DFT results

## MgZnCoF6 in P-31c
r²SCAN+U results
atomic volume: 11 Å³/atom

## strontium iron chloride SrFe2Cl8 in C2/c, no. 15
HSE06 results
calculated Eg^dir: 3.60 eV

## Sr2Pb2CuFeO6 in Pmc2_1, no. 26
r²SCAN+U results
G-modulus: 32.8 GPa
E: 86.1 GPa
transverse contraction ratio: 0.31
density ρ: 7.13 g/cc
B: 76.1 GPa
universal anisotropy index A^U: 1.3

## alpha-FeSO4 in Cmcm, at 600 K
r²SCAN+U results
phonon thermal conductivity (κph): 2.8 W/m·K
κL (isotopically pure): 2.9 W/m·K
phonon thermal conductivity for a grain size of 100 nm: 2.5 W/m·K
lattice thermal diffusivity: 0.93 mm²/s
CV/V: 3.06 MJ/(m³ K)
heat-capacity-weighted anharmonic phonon linewidth as a percentage of frequency: 4.5

## magnesium cadmium selenide Mg3CdSe4 in P-43m, no. 215, neutral Cd-on-Mg antisite defect, 32-site supercell
HSE06 results
calculated largest eigenvalue gap in the neighborhood of the Fermi level: 2.857 eV
calculated ε(lowest unoccupied) − ε(highest occupied): 2.857 eV

## potassium calcium lead chloride K2CaPbCl6 in Fm-3m, no. 225
MACE-MPA-0 (machine-learned potential) results
enthalpy of formation: -1.9 eV per atom

## Ag2ZnGeTe4 in I-4, no. 82, temperature: 300, bands: hse06, carriers: electrons, doping: 19
strained cells' stresses (r²SCAN+rVV10) results
longitudinal modulus M passed to AMSET: 71 GPa

## Cu4BeO5 in I-4m2
r²SCAN+U results
net spin moment: 0.0 Bohr magnetons per atom

## LiCoO2 (0001) with a MgAl2C2 (0001) overlayer
r²SCAN+rVV10 with HSE06 band edges results
ΔEv (MgAl2C2 relative to LiCoO2): 1.73 eV
ΔEc (MgAl2C2 relative to LiCoO2): 0.01 eV

## In7As2Sb5 in P1, no. 1, Cd on the In site (site 1 of 7), 1 in every 14 substituted
PBEsol results
remark: doubtful: it includes the strain energy of another functional's geometry
substitution energy: 0.5 eV

## F-43m GaP(100) on P4/nmm SnO(001)
r²SCAN+rVV10 results
work of separation: 0.66 J/m²
minimum atom–atom distance between film and substrate: 2.85 angstrom
interface dipole potential step ΔV: 1.01 eV

## Sr3NdGe4O12 in P4/mmm, no. 123
r²SCAN+rVV10, for the best-conducting or the mean polarisation results
photon energy for an interband contribution of 1 to the imaginary permittivity (light polarized along the best-conducting direction or polarization-averaged): 5.70 eV
lowest plasmon resonance energy (max-conductivity or avg. polarization): 1.68 eV